First-principles data

VLiK2O4 [P2_1/c, no. 14] | r²SCAN | conventional cell volume 510.7 Å³ | number of formula units Z 4